DFT results

| formula | space group | system | functional | remark | E_f [eV atom⁻¹] | measured |
|---|---|---|---|---|---|---|
| Mg6Ni5 | Immm, orthorhombic | - | r²SCAN | - | -0.05 | - |
| Ti2VB6 | P6/mmm, hexagonal | - | r²SCAN | - | -0.99 | - |
| Cr3Ru | P4/mmm, tetragonal | - | TM | doubtful: it includes the strain energy of another functional's geometry | 0.13 | - |
| Ga2Al2TeS3Se2 | P1 | - | PBEsol | - | -0.69 | - |
| Ti2Pt2GaSb | I-42d | - | PBEsol | - | -0.85 | - |
| Ta2AsP | Pmm2 | 4 + 4 superlattice | PET-OMat-S (machine-learned potential) | - | -0.71 | - |
| AlB3N3P | P-6m2, hexagonal | - | RPA@r2SCAN | - | 1.50 | - |
| BaSn5Te6 | C2/m, monoclinic | - | PBEsol | - | -0.50 | - |
| C14 ScFe2 | - | - | HSEsol | - | -0.07 | - |
| Cs2SbBr6Cl | Fm-3m, cubic | - | r2SCAN+rVV10 | - | -1.18 | - |
| Al4TiGeO10 | Amm2, orthorhombic | - | MACE-MPA-0 (machine-learned potential) | - | -2.91 | - |
| Ca2Co2GaC | Immm, orthorhombic | - | r²SCAN | - | -0.21 | - |
| C10H10F6N2O4 | P21/c, monoclinic | - | r2SCAN+rVV10 | - | -0.80 | - |
| LiGaSe2 | Pna21, orthorhombic | - | r2SCAN0 | - | -1.14 | - |
| YGe4 | P-3m1, trigonal | - | r²SCAN | - | -0.27 | - |
| InAl5SbAs5 | P3m1 | - | PBEsol | - | -0.31 | - |
| NaCeTeS | R3m, rhombohedral | - | r2SCAN+rVV10 | - | -1.79 | - |
| TiNb3Pd8 | Immm, orthorhombic | - | PBEsol | - | -0.47 | - |
| TaNb2RuN4 | Pmm2, orthorhombic | - | PET-OMAD-S (machine-learned potential) | - | -0.87 | - |
| HfVFe | Imma | - | r²SCAN | - | -0.15 | - |
| TiHfAu | P4/nmm, tetragonal | - | LDA | - | -0.29 | - |
| Y4Al4O11 | P1, triclinic | - | r2SCAN+rVV10 | - | -3.52 | - |
| Hf3MoRu2 | P4/mmm | - | rMS-RPBEl | - | -0.55 | - |
| TcAu2Tl5 | P321, trigonal | - | r²SCAN | - | 0.03 | - |
| C16H18 | P21/c, monoclinic | - | r2SCAN+rVV10 | - | -0.06 | - |
| Sc2Pt5Zn | Pbam, orthorhombic | - | r²SCAN | - | -1.13 | - |
| NbNiGa | P63/mmc | - | r²SCAN | - | -0.36 | - |
| Ti2O3 | Immm, orthorhombic | - | r²SCAN | - | -3.18 | Ti2O3 (R-3c): formation enthalpy = -1520.8 kJ/mol (298 K) |
| La2WO6 | I-42m, tetragonal | - | PBE0 | - | -3.03 | La2WO6 (phase not stated): formation enthalpy = -2807 kJ/mol |
| Na3InP2O8 | C2/m, monoclinic | - | SevenNet-0+D3(BJ) (machine-learned potential) | - | -2.27 | - |
| Sr2NiAuP2 | P-6m2 | - | HSE06 | - | -0.91 | - |
| CuGaI4 | I-4, tetragonal | - | LDA | - | -0.35 | - |